## gamma-Y2Si2O7 (P21/c)
DFT-r2SCAN results
static dielectric constant κ: 9.2